Calculated properties

- Hf₇Mo [I4/mmm, no. 139]: PBEsol+DMFT electronic specific-heat coefficient γ 29.312 mJ/(mol K²)
- L21 AlMn₂Ti: PBEsol+DMFT electronic specific-heat coefficient γ 53.52 mJ/(mol K²)
- AgCoSc₂ [P4/mmm, no. 123]: PBEsol+DMFT electronic specific-heat coefficient γ 12.128 mJ/(mol K²)
- (101) Co₃ScTi₂ surface [P4/mmm, no. 123], slab thickness = 11.3 Å: PBEsol+DMFT electronic specific-heat coefficient γ 28.608 mJ/(mol K²)
- Cu₅PdTi₂ [I4/mmm, no. 139]: PBEsol+DMFT electronic specific-heat coefficient γ 42.608 mJ/(mol K²)
- Ba₂INi [P2₁/m, no. 11], in the unit cell of Sr₂NiI: PBEsol+DMFT electronic specific-heat coefficient γ 5.772 mJ/(mol K²)
- GeHf₃Nb₃Si₂ [P-62m, no. 189]: PBEsol+DMFT electronic specific-heat coefficient γ 12.141 mJ/(mol K²)
- Au₃Nb₂ [I4/mmm, no. 139]: PBEsol+DMFT electronic specific-heat coefficient γ 9.200 mJ/(mol K²)